DFT results

GGA-PBEsol predicts that triclinic Cd<sub>2</sub>Zn<sub>2</sub>Hg<sub>2</sub>S<sub>3</sub>Se<sub>3</sub> (#1) has a unit cell volume of 296.1 Å³, a number of formula units Z of 1 and a volume per atom of 24.68 Å³.

GGA-PBE gives cubic lanthanum cadmium sulfide La<sub>2</sub>CdS<sub>4</sub> (#227) a volume of the conventional unit cell (Z = 8) of 1634 Å³.

r2SCAN+U gives fluorite-type iron(II) fluoride a unit cell volume of 130.2 Å³ and a number of atoms in the cell of 12.

GGA-PBEsol predicts that rhombohedral ordered Cd<sub>0.625</sub>Mg<sub>0.375</sub>Se<sub>0.75</sub>Te<sub>0.25</sub> (#160) has a unit cell volume (hexagonal axes) of 1386 Å³ and a number of atoms in the cell of 48.

r2SCAN+U predicts that triclinic gadolinium copper oxide Gd<sub>3</sub>CuO<sub>6</sub> (#2) has a cell volume V (10 atoms) of 133.7 Å³ and a volume per atom of 13.37 Å³.

TM predicts that cubic copper vanadium sulfide Cu<sub>3</sub>VS<sub>4</sub> (#215) has a cell volume of 140.1 Å³, a number of formula units Z of 1 and a volume per atom of 17.51 Å³.

r2SCAN+D3(BJ) gives tetragonal Al<sub>3</sub>SbAs<sub>2</sub> (#119) a cell volume V of 295.7 Å³ and a number of formula units Z of 2.

r²SCAN predicts that monoclinic LiBC<sub>2</sub> (#5) has a cell volume V of 131.8 Å³, a number of atoms in the cell of 16 and a volume per atom of 8.240 Å³.

r²SCAN gives hexagonal magnesium beryllium aluminum oxide Mg<sub>3</sub>BeAl<sub>8</sub>O<sub>16</sub> (#186) a unit cell volume of 510.2 Å³ and a number of formula units Z of 2.

GGA-PBEsol gives cubic cobalt ferrite (#227) a conventional cell volume (Z = 8) of 515.2 Å³.

LDA predicts that monoclinic Ge<sub>3</sub>C<sub>5</sub> (#8) has a conventional cell volume of 197.1 Å³ and a number of formula units Z of 2.

r²SCAN predicts that tetragonal intermetallic Mg<sub>2</sub>CuAu<sub>4</sub> (#139) has a unit cell volume of 247.6 Å³, a number of atoms in the cell of 14 and a volume per atom of 17.68 Å³.